First-principles data

## GdSiO (R-3m)
DFT (r2SCAN) results
energy offset ΔE to the next same-spin valence band: 0.74 eV

## BaCr₄S₇ (P2₁/c)
DFT (r2SCAN) results
energy offset ΔE to the next same-spin valence band: 0.00 eV

## CaNpF6 (Fm-3m)
DFT (r2SCAN) results
energy offset ΔE to the next same-spin valence band: 0.00 eV

## Cd2VCl6 (R-3)
r2SCAN+U+rVV10 results
energy offset ΔE to the next same-spin valence band: 0.01 eV

## Li2NpGeSe4 (P2/m)
DFT (r2SCAN) results
energy offset ΔE to the next same-spin valence band: 0.00 eV

## MgNi₂(PO₄)₂ (C2/c)
r2SCAN+U results
energy offset ΔE to the next same-spin valence band: 0.00 eV

## Na4CuPt3O8 (C2/m)
DFT (r2SCAN) results
energy offset ΔE to the next same-spin valence band: 0.01 eV

## C₁₂H₉N₂O₅PV (P2₁/m)
r2SCAN+rVV10 results
energy offset ΔE to the next same-spin valence band: 1.43 eV

## SrHgF₆ (R3̄m)
DFT (r2SCAN) results
energy offset ΔE to the next same-spin valence band: 0.00 eV

## Ag(HF₂)₂ (Fddd)
r2SCAN+rVV10 results
energy offset ΔE to the next same-spin valence band: 0.01 eV

## Pb2Cu(OH)4Cl2 (P4mm)
r2SCAN+rVV10 results
energy offset ΔE to the next same-spin valence band: 0.33 eV

## CsKMnF₄ (I4mm)
r2SCAN+U results
energy offset ΔE to the next same-spin valence band: 0.31 eV

## CsMnSe₂ (Immm)
r2SCAN+rVV10 results
energy offset ΔE to the next same-spin valence band: 0.02 eV

## GdCrON (Pca2₁)
DFT (r2SCAN) results
energy offset ΔE to the next same-spin valence band: 0.00 eV

## Sr₂AgWO₆ (C2/m)
DFT (r2SCAN) results
energy offset ΔE to the next same-spin valence band: 0.37 eV

## Tl₂Ac₂NpS₆ (C2/m)
r2SCAN+rVV10 results
energy offset ΔE to the next same-spin valence band: 0.05 eV

## SrRu(BO₃)₂ (R3̄)
DFT (r2SCAN) results
energy offset ΔE to the next same-spin valence band: 0.56 eV

## PuHCl (R3̄m)
r2SCAN+rVV10 results
energy offset ΔE to the next same-spin valence band: 0.41 eV

## SrMnPu2N4 (Cmcm)
DFT (r2SCAN) results
energy offset ΔE to the next same-spin valence band: 0.00 eV

## TiSb3(PO4)6 (R3)
r2SCAN+U results
energy offset ΔE to the next same-spin valence band: 2.87 eV

## Rb₃ReBr₂F₆ (C2/m)
DFT (r2SCAN) results
energy offset ΔE to the next same-spin valence band: 0.01 eV
ΔE to VB top of opposite spin: 0.14 eV

## Fe(SO4)F (C2/c)
r2SCAN+U results
energy offset ΔE to the next same-spin valence band: 0.00 eV

## AmTaF₇ (P2₁/m)
DFT (r2SCAN) results
energy offset ΔE to the next same-spin valence band: 0.00 eV

## Zr₃SeCl₇ (P3m1)
r2SCAN+rVV10 results
energy offset ΔE to the next same-spin valence band: 0.00 eV

## MgZnNi₄O₈ (C2/m)
r2SCAN+U results
energy offset ΔE to the next same-spin valence band: 0.14 eV

## Cs₂Sc₂NpS₆ (C2/m)
r2SCAN+rVV10 results
energy offset ΔE to the next same-spin valence band: 0.02 eV

## CuMg₁₄NiO₁₆ (P4/mmm)
r2SCAN+U results
energy offset ΔE to the next same-spin valence band: 0.61 eV

## PtCrSbO₆ (P4₂nm)
r2SCAN+U results
energy offset ΔE to the next same-spin valence band: 0.00 eV

## Rb2Co(SO4)2·6H2O (P21/c)
r2SCAN+U results
energy offset ΔE to the next same-spin valence band: 0.00 eV
ΔE to VB top of opposite spin: 0.32 eV

## Sr2MnGaO5 (Ima2)
r2SCAN+U results
energy offset ΔE to the next same-spin valence band: 0.30 eV

## Cs₄Ce₃YS₈ (R3̄m)
r2SCAN+rVV10 results
energy offset ΔE to the next same-spin valence band: 0.00 eV
ΔE to VB top of opposite spin: 0.03 eV